Crystal & Symmetry & Functional & Result \\
\hline
orthorhombic Pb2PtCaO6 & Cmmm & r2SCAN+SOC & cell volume V (20 atoms) 281.7 Å³ \\
orthorhombic ordered In0.4Al0.6As0.4Sb0.6 & Imm2 & PET-MAD-S 1.6 (machine-learned potential) & cell volume (20 atoms) 577.3 Å³ \\
trigonal NbTaSnO6 & P-31c & r²SCAN & unit cell volume 252.2 Å³; number of atoms in the cell 18 \\
Y3Ga4Al2 & C2/m & r²SCAN & unit cell volume 382.0 Å³; number of atoms in the cell 18 \\
B1 yttrium nitride & - & PET-OMat-S+D3(BJ) (machine-learned potential) & volume of the conventional unit cell (8 atoms) 115.2 Å³ \\
monoclinic ZnBe3STeSe2 & Cm & PBEsol+D3(BJ)+U & cell volume (16 atoms) 289.1 Å³ \\
tetragonal LiZr5 & P4/mmm & HISS & unit cell volume 136.9 Å³; number of formula units Z 1 \\
triclinic InSe3 & P1 & rev-vdW-DF2 & cell volume V (Z = 2) 230.6 Å³ \\